HfI6Na2 (R-3) by HSE06 -> theoretical monolayer energy gap 3.39 eV
H2NaO2P (C2/m) by HSE06 -> theoretical monolayer energy gap 6.59 eV
Ta2CSb2 (R-3m) by r²SCAN+rVV10 -> theoretical monolayer energy gap 0.00 eV
BiGeTe3 (P-31m) by HSE06 -> theoretical monolayer energy gap 1.63 eV
Cd(H2PO4)2·2H2O (P21/c) by HSE06 -> theoretical monolayer energy gap 6.55 eV
CmHAt2 (P63/mmc) by HSE06 -> theoretical monolayer energy gap 3.60 eV
Br6Cu2Tc (R-3) by HSE06 -> theoretical monolayer energy gap 1.70 eV
Br4I3Ta3Te (P3m1) by HSE06 -> theoretical monolayer energy gap 1.56 eV